BaNiSi3 [I4mm] / r²SCAN / interband ε2 (3 eV): 18 / interband ε2 (5 eV): 10
orthorhombic NaCrTiO4 [Pmmn] / HSE06 / computed least direct gap: 3.89 eV
4Ha-TaSe2, -3% biaxial strain in the (0001) plane, other dimensions held / r2SCAN+D3(BJ) / lowest optical phonon at the zone centre (negative if imaginary): 15.86 cm⁻¹
Sr2AgGa2 [Amm2] / r²SCAN / width of hyperbolic range: 0.00 eV / mean interband ε2 from 800 to 2500 nm: 31
Mg3Al2N4 [C2/c] / r2SCAN+SOC / valence spin splitting: 0.00 meV / valence spin splitting coefficient α: 0.00 eV Å / conduction spin splitting: 0.00 meV / conduction spin splitting coefficient α: 0.00 eV Å
AlMoO(PO4)2 [P4/ncc] / r2SCAN+U / vibrational free energy (50 K): 96 meV/atom / vibrational free energy (100 K): 95 meV/atom / vibrational free energy (200 K): 87 meV/atom / vibrational free energy (298 K): 73 meV/atom / vibrational free energy (600 K): 0.0 meV/atom / vibrational free energy (1000 K): -147 meV/atom
rock-salt MgS, at 600 K / r²SCAN / lattice thermal conductivity: 7.1 W/(m K) / isotopically pure lattice thermal conductivity: 7.2 W/(m K) / lattice thermal conductivity in 100 nm grains: 5.4 W/(m K) / lattice thermal diffusivity: 3.1 mm²/s / isochoric heat capacity: 2.29 MJ/(m³ K) / heat capacity weighted anharmonic linewidth percent of frequency: 3.8
cubic Mg6GaO8 [Fm-3m] / r²SCAN / density of states within about 0.4 eV of the Fermi level: 0.530 states/eV per atom
Y3ScO6 [R-3], Zr on Y's site / DD-RSH-CAM / transition level above valence band (+1/0): 6.60 eV / transition level below conduction band (+1/0): 0.94 eV / transition level above valence band (0/-1): 6.70 eV / transition level below conduction band (0/-1): 0.84 eV / transition level above valence band (-1/-2): 6.96 eV / transition level below conduction band (-1/-2): 0.59 eV
CoNiCu8 [P2/m] / r²SCAN / magnetic moment: 0.25 μB per atom
tetragonal Mg2ZrCo [P4mm] / r²SCAN / colour CIELAB (L*): 77 / colour CIELAB (a*): 2 / colour CIELAB (b*): -3 / colour CIELAB (C*): 3
Ni3Zn4 [R-3m] / r²SCAN / resistivity times mean free path along worst axis: 9.90 ×10⁻¹⁶ Ω m²
orthorhombic ordered Ge0.5Si0.5O2 [Cmmm], at 8 GPa / PBEsol / lowest optical phonon at the zone centre (negative if imaginary): 169.6 cm⁻¹ / mean lattice thermal conductivity at 300 K: 61.12 W/(m K) / mean lattice thermal conductivity at 300 K with a single isotope of each element: 64.75 W/(m K)
tetragonal BaPd2GaSn [P4/nmm] / r²SCAN / shear modulus: 25.5 GPa / Young's modulus: 68.8 GPa / Poisson ratio: 0.35 / density: 7.87 g/cm³ / hydrostatic bulk modulus: 76.0 GPa / universal anisotropy index: 0.38
orthorhombic Sc2Pd6Pt [Fmmm] / r²SCAN / states at the Fermi level: 0.43 per eV per atom
trigonal Au3In2 [P-3m1], V_Au^{0}, site 2d at 1/3 2/3 0.19, Au-rich / r²SCAN / unrelaxed formation energy: 1.01 eV